Q: What does HSE06 + spin-orbit coupling give for monoclinic Ca₃Ga₂P₄ (calcium gallium phosphide) [#15]?
A: The S (undoped, highest-σ direction, 900 K) is 656 μV/K, the Seebeck coeff. (intrinsic, 2nd most conductive direction, 900 K) is 115 μV/K and the undoped Seebeck coefficient along the third-best conducting direction at 900 K is 292 μV/K.

Task: estimate the r2SCAN+rVV10 result for the 119Sn Mössbauer spectrum of tetragonal Y₂SnSe (yttrium tin selenide) [#141].
Answer: δ(Sn) relative to CaSnO₃ or SnO₂ 1.91 mm/s and quadrupole splitting ΔE_Q of Sn 0.03 mm/s

Task: estimate the HSE06 result for monoclinic intermetallic AlPtPd₂ [#12].
Answer: volume per atom 14.5 Å^3/atom

Q: What does r2SCAN give for trigonal intermetallic CaLaZn₂Ga₂ [#164]?
A: The real dielectric function ε_1(633 nm) is -3.8 and the absorptive part ε_2 of the complex permittivity for 633 nm light is 17.

Task: estimate the a learned potential result for non-crystalline Al₂O₃–SiO₂–TiO₂ (58.7 mol% Al₂O₃, 30.2 mol% SiO₂, 11.1 mol% TiO₂).
Answer: dens. 2.838 g/cm3, number density of atoms 82.125 atoms/nm³ and mean coordination number (CN) of cations 4.442

Task: estimate the r2SCAN result for monoclinic Sc₂TiTe₄ (scandium titanium telluride) [#12].
Answer: antiferromagnetic transition temperature 63 K, T_MF 233 K, Θ_CW -212 K, magnon bandwidth 84 meV and spin-wave velocity v_sw (maximum) 44 km s⁻¹

Task: estimate the r2SCAN result for monoclinic intermetallic Sc₈FeGa₂ [#12].
Answer: volume per atom 20.7 Å^3/atom

Q: What does r2SCAN+rVV10 give for amorphous Si90Zr10 oxynitride with 86% N (remark: a learned potential made the glass)?
A: The dens. is 3.314 g/cm3, the modulus of elasticity in tension is 217.499 GPa, the cation coordination number (mean) is 4.185, the average distance between bonded atoms is 1.792 Å and the energy of formation ΔE_f is -1.374 eV/atom.

Task: estimate the r2SCAN result for tetragonal SrPtSn₂Ge (strontium platinum tin germanide) [#107].
Answer: color coordinate L* 79, redness (a*) 1, CIE 1976 b* coordinate -3 and CIELAB chroma C* 3

Q: What does r2SCAN give for the (111) surface of Mg3P2 [Ia-3] (ending in 3 Mg over 3 Mg and 3 Mg)?
A: The surface relaxation Δz of the outer Mg atoms (relative to the slab center, outward positive) is -0.26 Å.

Q: What does r2SCAN give for ZrNiRhPt [Pmmm]?
A: The absolute local spin moment on Ni including SOC is 0.52 μB, the absolute local spin moment on Rh including SOC is 0.20 μB and the net spin moment with SOC is 0.62 μB per formula unit.

Q: What does r2SCAN+rVV10 give for monoclinic ordered K₀.₅Li₀.₅PuCl₄ [#10]?
A: The nearest-neighbour Li–Cl distance is 2.55 Å, the nearest-neighbour Pu–Cl distance is 2.66 Å and the nearest-neighbour K–Cl distance is 3.00 Å.

Task: estimate the r2SCAN result for a substitutional Cl impurity at the S site neighboring a substitutional Al impurity at the Zn site in zinc-blende ZnS (remark: Al_Zn–Cl_S(+2) is lower with its parts further apart; the host may rearrange around Al_Zn–Cl_S(0)).
Answer: (2+/0) level relative to the valence band maximum 2.20 eV

Task: estimate the r2SCAN result for orthorhombic BaCeGe₂ (barium cerium germanide) [#63] (remark: doubtful).
Answer: volume per atom 29.6 Å^3/atom

Task: estimate the mBJ result for CaIrO3-type MgGeO₃.
Answer: harmonic mean of the directional hole effective masses 1.769 m0

Q: What does TPSSh give for monoclinic Al₂Te₃ (aluminum telluride) [#9] (at 2 GPa)?
A: The calculated smallest valence-to-conduction band gap at the same k-point is 2.078 eV.
In the lab, Al2Te3 (hexagonal, P63mc) at ambient pressure shows a band gap of 2.2 eV.